DFT results

In2TeS (Fmmm) by r2SCAN meta-GGA -> conventional cell volume 965.4 Å³, number of atoms in the cell 32
cubic sodium strontium arsenide NaSrAs (F-43m) by GGA-PBEsol -> conventional cell volume (Z = 4) 364.0 Å³
monoclinic Cu2GeO3 (Cc) by B3LYP -> unit cell volume 322.3 Å³, number of formula units Z 4, volume per atom 13.43 Å³
rhombohedral Ag-Ni-Sn compound Ag2Ni3Sn2 (R-3m) by AM05 -> unit-cell volume (hexagonal axes, 21 atoms) 321.3 Å³
LiTi2C (R3m) by DFT-LDA -> conventional cell volume (hexagonal axes) 173.1 Å³, number of formula units Z 3
monoclinic TiAl6Li3Cs5F30 (Cm) by r2SCAN meta-GGA -> cell volume (Z = 2) 1445 Å³
tetragonal Cs2TeAt6 (I4/mmm) by r2SCAN meta-GGA -> unit cell volume (18 atoms) 898.6 Å³
hexagonal silver magnesium oxide AgMgO2 (P6_3/mmc) by r2SCAN meta-GGA -> unit cell volume 98.40 Å³, number of formula units Z 2
orthorhombic Sn2HgCdCu4Te8 (Amm2) by PET-MAD-S 1.6+D3(BJ) (machine-learned potential) -> cell volume 953.0 Å³, number of atoms in the cell 32, volume per atom 29.78 Å³
cubic Li-Sc-Fe-Ir compound LiSc4Fe3Ir8 (Pm-3m) by r2SCAN meta-GGA -> volume of the conventional unit cell 239.0 Å³, number of formula units Z 1
tetragonal La-Pt-Zn compound LaPt2Zn2 (P4/mmm) by r2SCAN meta-GGA -> unit-cell volume (Z = 1) 97.97 Å³
hexagonal gallium tungsten sulfide Ga3W2S7 (P-6) by HSE06+D3 -> unit cell volume (Z = 2) 470.4 Å³
RuBr3 (P63/mcm) by r²SCAN+D3(BJ) -> unit cell volume (8 atoms) 209.7 Å³
Y2Pt3RhAl2 (P3m1) by DFT-LDA -> unit-cell volume (Z = 1) 141.4 Å³, volume per atom 17.68 Å³
trigonal silver lead telluride Ag2PbTe2 (P-3m1) by r2SCAN meta-GGA -> unit cell volume (Z = 1) 143.6 Å³, volume per atom 28.71 Å³
orthorhombic calcium gallium aluminum oxide Ca2GaAlO5 (Ima2) by r2SCAN meta-GGA -> volume of the conventional unit cell 415.4 Å³, number of atoms in the cell 36